Computed values

orthorhombic SnRb₂Br₂F₂ (space group #62) / r2SCAN+rVV10 / change of the mean refractive index with pressure: 39.75 10⁻³ per GPa / largest stress-optic coefficient: 24.6 per TPa / largest acousto-optic figure of merit for longitudinal sound: 46.47 10⁻¹⁵ s³/kg / largest Brillouin figure n⁷p²/ρv: 394.8 10⁻⁹ m² s/kg